Compound, Symmetry, Method, Remark, Result
RaSrO2, "P4/nmm, #129", r2SCAN, -, conventional cell volume (8 atoms) 164.3 Å³
C10H14, "P21/c, #14", r2SCAN+rVV10, -, conventional cell volume 400.8 Å³; number of formula units Z 2; volume per atom 8.350 Å³
Zn2GaAl, "C2/m, #12", MACE-MPA-0 (machine-learned potential), doubtful: it relaxed to a cell whose proportions differ from the given one's by over 8%, conventional cell volume 131.9 Å³; number of formula units Z 2
Cs2Na3LiBiAs, "Pm, #6", r2SCAN, -, conventional cell volume (8 atoms) 286.3 Å³